DFT results

Compound & Space group & Theory & Remark & Result \\
\hline
C$_{5}$H$_{9}$I$_{4}$Hg$_{2}$NO$_{2}$ & P1 & SevenNet-0+D3(BJ) (machine-learned potential) & - & cell volume 770.9 Å³; number of atoms in the cell 46; volume per atom 16.76 Å³ \\
Ba3SeTe2 & P-3m1 & HSE06 & - & cell volume 247.0 Å³; number of formula units Z 1; volume per atom 41.17 Å³ \\
Cu$_{5}$SbAsO$_{10}$ & P1 & r2SCAN & - & cell volume 202.3 Å³; number of atoms in the cell 17 \\
theta-Al$_{2}$Cu & I4/mcm & LDA & - & cell volume 169.1 Å³; number of formula units Z 4 \\
Pt4Ni4Ge3Si5 & Pm & PET-OMat-S (machine-learned potential) & - & cell volume (16 atoms) 229.6 Å³ \\
Os2Al2Si & I4/mmm & r2SCAN & - & cell volume (10 atoms) 132.6 Å³ \\
Cs8Fe8SnSi15O48 & P1 & r2SCAN+U & - & cell volume 1347 Å³; number of formula units Z 1; volume per atom 16.84 Å³ \\
Sc2Nb2AuCu & Cm & PBEsol & - & cell volume 212.7 Å³; number of atoms in the cell 12 \\
Ni & Fm-3m & EAM (force field) & - & cell volume 43.61 Å³; number of atoms in the cell 4 \\
Ti$_{2}$CoNiSi$_{4}$ & Pm & SevenNet-l3i5 (machine-learned potential) & doubtful: it relaxed to a cell whose proportions differ from the given one's by over 8% & cell volume (Z = 1) 107.2 Å³ \\
SnSi$_{2}$ & Fm$\bar{3}$m & PET-OMAD-S (machine-learned potential) & - & cell volume 269.3 Å³; number of atoms in the cell 12 \\
Ti$_{5}$C$_{2}$N$_{3}$ & Immm & PBEsol & - & cell volume (20 atoms) 190.5 Å³ \\
Pd$_{12}$Ag$_{6}$Tl & R$\bar{3}$ & r2SCAN & - & cell volume (hexagonal axes, 57 atoms) 908.0 Å³ \\
La3SbPO & P21/m & r2SCAN+rVV10 & - & cell volume 349.2 Å³; number of formula units Z 2; volume per atom 29.10 Å³ \\
La2Pt2Cu & Immm & r2SCAN & - & cell volume (Z = 2) 222.5 Å³ \\
VNbO$_{5}$ & P4/nmm & PET-OMAD-S+D3(BJ) (machine-learned potential) & - & cell volume 180.0 Å³; number of formula units Z 2; volume per atom 12.86 Å³ \\
ScRh$_{4}$In$_{3}$ & R$\bar{3}$m & HISS & - & cell volume (hexagonal axes, 24 atoms) 386.8 Å³; volume per atom 16.12 Å³ \\
TiPdZnIn & F$\bar{4}$3m & PET-OMat-S (machine-learned potential) & - & cell volume (16 atoms) 269.6 Å³ \\
MgTi2Pt2 & Immm & PET-OMat-S (machine-learned potential) & - & cell volume 170.4 Å³; number of formula units Z 2 \\
KHBr$_{2}$ & I4/mcm & r2SCAN & - & cell volume 443.3 Å³; number of atoms in the cell 16 \\
ZnCrF6 & R-3 & HSE06 & - & cell volume (hexagonal axes) 308.7 Å³; number of formula units Z 3 \\
TaMo$_{5}$ & Cmmm & r2SCAN & - & cell volume 191.6 Å³; number of atoms in the cell 12; volume per atom 15.97 Å³ \\
SiTeS & P2$_{1}$/c & r2SCAN+rVV10 & - & cell volume (Z = 4) 349.6 Å³; volume per atom 29.13 Å³ \\
W$_{2}$Au$_{3}$Zn & P4/mmm & MS2 & - & cell volume 93.59 Å³; number of atoms in the cell 6; volume per atom 15.60 Å³ \\